Calculated properties

Q: What does r2SCAN give for BaPbTi2O6 (I4mm)?
A: The largest longitudinal piezoelectric stress coefficient e is 5.70 C/m², the largest longitudinal piezoelectric strain coefficient d is 108.8 pC/N, the largest longitudinal piezoelectric voltage coefficient g is 203.5 mV m/N, the largest piezoelectric shear coefficient of any cut is 91.1 pC/N, the hydrostatic piezoelectric coefficient is 73.3 pC/N and the largest coupling k² of a plate's longitudinal thickness vibration is 56.9 %.